DFT results

[SevenNet-0+D3(BJ) (machine-learned potential)] C₅H₇Br₂N₅ in Pnma, orthorhombic: conventional cell volume = 876.2 Å³, number of formula units Z = 4, volume per atom = 11.53 Å³
[GGA-PBEsol] InMg₂Rh in Cmcm, orthorhombic: unit-cell volume = 279.1 Å³, number of formula units Z = 4
[GGA-PBE] GePt₄Si in P6̄m2, hexagonal: unit cell volume = 93.56 Å³, number of atoms in the cell = 6
[GGA-PBE] NbW₇ in Im3̄m, cubic: unit cell volume (Z = 2) = 260.7 Å³
[GGA-PBEsol] Y2FeAl4Ge2 in I4/mmm: conventional cell volume = 326.1 Å³, number of atoms in the cell = 18
[r²SCAN] LiRbKAs in F-43m: unit-cell volume = 520.6 Å³, number of atoms in the cell = 16
[HSE] Al₂AsIn₃Sb₄ in R3m, rhombohedral: unit cell volume (hexagonal axes) = 940.1 Å³, number of formula units Z = 3
[r²SCAN] AuNi2Si in I4/mcm: unit cell volume = 203.3 Å³, number of formula units Z = 4, volume per atom = 12.71 Å³
[GGA-PBEsol] Ba₂PdSe in R3̄m, rhombohedral: unit cell volume (hexagonal axes, Z = 3) = 407.1 Å³
[r²SCAN] BaHfPbZr₅ in Cmcm, orthorhombic: unit-cell volume (32 atoms) = 874.6 Å³
[HSE] LuNO₂Si in Imma, orthorhombic: cell volume = 186.5 Å³, number of formula units Z = 4, volume per atom = 9.324 Å³
[HSE06+D3(BJ)] C₁₆H₈N₂ in P1̄, triclinic (remark: doubtful: the cell isn't fully relaxed): unit cell volume = 268.2 Å³, number of atoms in the cell = 26
[GGA-PBEsol] Cr12Sn3Si in Fm-3: unit cell volume = 817.2 Å³, number of atoms in the cell = 64
[r²SCAN] NSiTa₃ in Cmcm, orthorhombic: unit cell volume (20 atoms) = 277.6 Å³
[HSE] CrMg₆N₈W in Cm, monoclinic: unit-cell volume = 381.8 Å³, number of atoms in the cell = 32, volume per atom = 11.93 Å³
[vdW-DF] BaF₄Pb in P4/mmm, tetragonal: unit-cell volume = 116.6 Å³, number of atoms in the cell = 6
[PET-OMat-S (machine-learned potential)] Heusler LiNi₂Sn: volume of the conventional unit cell (16 atoms) = 214.9 Å³, volume per atom = 13.43 Å³
[HSE] MoN₃Rb₃ in C2/m, monoclinic: volume of the unit cell = 633.1 Å³, number of formula units Z = 4
[CHGNet 0.3.0 (machine-learned potential)] rock-salt AlN: cell volume (8 atoms) = 67.17 Å³
[HSE] CdMgSSe in Pmc2₁, orthorhombic: unit cell volume = 206.3 Å³, number of formula units Z = 2
[GGA-PBEsol] Fe₂Ni₅Pd in Pbam, orthorhombic: cell volume (Z = 2) = 179.4 Å³
[optB88-vdW] fluorite-type CoSi₂: unit cell volume (Z = 4) = 155.3 Å³
[r2SCAN+rVV10] K₂MgTe₂ in Ibam, orthorhombic: unit cell volume (Z = 4) = 738.6 Å³
[SevenNet-0 (machine-learned potential)] I₃P₃Sc₈ in C2/m, monoclinic: unit cell volume = 677.0 Å³, number of atoms in the cell = 28